r2SCAN meta-GGA gives Sc3Mg2Pd3 in P4mm a total spin moment of 0.00 μB per formula unit.

r2SCAN meta-GGA gives Gd6GaSn in Fm-3m a total spin moment of 47.10 μB per formula unit.

r²SCAN+U predicts that Co2As2O5 in C2/c has a total spin moment of 0.00 μB per formula unit.

r²SCAN+rVV10 gives K3TaSeS3 in R3m a total spin moment of 0.00 μB per formula unit.

DFT-LDA gives Bi2TiCoO6 in Fm-3m a total spin moment of 0.46 μB per formula unit.

r2SCAN meta-GGA predicts that Zr3FeIr2Ga2Al in Cm has a total spin moment of 1.99 μB per formula unit.

SCAN gives YbB6 in Pm-3m a total spin moment of 0.00 μB per formula unit.

r²SCANh predicts that Li3MnAl3O8 in R-3m has a total spin moment of 0.00 μB per formula unit.